Q: What does r²SCAN give for YMg3Ag2 (space group P6/mmm) (remark: metallic, and in good metals electrons carry most of the heat)?
A: The ratio of bulk modulus to shear modulus is 2.01, the longitudinal speed of sound is 4.50 km/s, the shear sound velocity is 2.46 km/s, the average speed of sound is 2.75 km/s, the θ_Debye is 293 K and the minimum phonon thermal conductivity is 0.68 W/mK.

Q: What does r²SCAN+U give for CrSnAsO6 (space group P4_2nm)?
A: The ratio of bulk modulus to shear modulus is 1.89, the longitudinal speed of sound is 7.96 km/s, the shear sound velocity is 4.44 km/s, the average speed of sound is 4.94 km/s, the θ_Debye is 675 K and the minimum phonon thermal conductivity is 2.0 W/mK.

Q: What does r²SCAN+U give for nickel(II) nitrate (space group R-3)?
A: The ratio of bulk modulus to shear modulus is 2.18, the longitudinal speed of sound is 5.18 km/s, the shear sound velocity is 2.76 km/s, the average speed of sound is 3.09 km/s, the θ_Debye is 414 K and the minimum phonon thermal conductivity is 1.2 W/mK.

Q: What does r²SCAN+U give for kosmochlor (NaCrSi2O6)?
A: The ratio of bulk modulus to shear modulus is 1.66, the longitudinal speed of sound is 8.18 km/s, the shear sound velocity is 4.73 km/s, the average speed of sound is 5.25 km/s, the θ_Debye is 713 K and the minimum phonon thermal conductivity is 2.0 W/mK.

Task: estimate the r²SCAN+U result for VMoO5 (space group Cm).
Answer: ratio of bulk modulus to shear modulus 1.62, longitudinal speed of sound 5.98 km/s, shear sound velocity 3.48 km/s, average speed of sound 3.86 km/s, θ_Debye 501 K and minimum phonon thermal conductivity 1.4 W/mK

Task: estimate the r²SCAN result for fassinaite (Pb2(CO3)(S2O3)).
Answer: ratio of bulk modulus to shear modulus 2.68, longitudinal speed of sound 3.78 km/s, shear sound velocity 1.89 km/s, average speed of sound 2.12 km/s, θ_Debye 255 K and minimum phonon thermal conductivity 0.69 W/mK

Q: What does r²SCAN give for SmTaO4 (space group P2/c)?
A: The ratio of bulk modulus to shear modulus is 2.17, the longitudinal speed of sound is 5.56 km/s, the shear sound velocity is 2.97 km/s, the average speed of sound is 3.32 km/s, the θ_Debye is 422 K and the minimum phonon thermal conductivity is 1.2 W/mK.

Task: estimate the r²SCAN result for Cu8Au (space group I4/mmm) (remark: metallic, and in good metals electrons carry most of the heat).
Answer: ratio of bulk modulus to shear modulus 3.04, longitudinal speed of sound 4.68 km/s, shear sound velocity 2.24 km/s, average speed of sound 2.52 km/s, θ_Debye 326 K and minimum phonon thermal conductivity 0.96 W/mK

Q: What does r²SCAN+rVV10 give for Hg2SnS2Br2 (space group P21/c)?
A: The ratio of bulk modulus to shear modulus is 2.60, the longitudinal speed of sound is 2.39 km/s, the shear sound velocity is 1.21 km/s, the average speed of sound is 1.35 km/s, the θ_Debye is 133 K and the minimum phonon thermal conductivity is 0.29 W/mK.

Task: estimate the r²SCAN result for scandium selenite (space group P6_3/m).
Answer: ratio of bulk modulus to shear modulus 1.61, longitudinal speed of sound 3.26 km/s, shear sound velocity 1.90 km/s, average speed of sound 2.10 km/s, θ_Debye 249 K and minimum phonon thermal conductivity 0.62 W/mK

Task: estimate the r²SCAN result for Zr6RhPt (space group I4/mmm) (remark: metallic, and in good metals electrons carry most of the heat).
Answer: ratio of bulk modulus to shear modulus 2.38, longitudinal speed of sound 4.73 km/s, shear sound velocity 2.45 km/s, average speed of sound 2.75 km/s, θ_Debye 299 K and minimum phonon thermal conductivity 0.72 W/mK

Q: What does r²SCAN give for SrRh4Sb12 (space group Im-3) (remark: metallic, and in good metals electrons carry most of the heat)?
A: The ratio of bulk modulus to shear modulus is 1.91, the longitudinal speed of sound is 4.47 km/s, the shear sound velocity is 2.48 km/s, the average speed of sound is 2.76 km/s, the θ_Debye is 284 K and the minimum phonon thermal conductivity is 0.62 W/mK.